Simulation summary

When the C18H12F4MnN2O6 (1-10) surface (space group No. 2) (terminated by half a plane of H over H, 2 O (out of CO2), F (out of CF), C (out of CH) and C, from the bulk band edges) is calculated with HSE06, the surface ionization potential is 6.19 eV.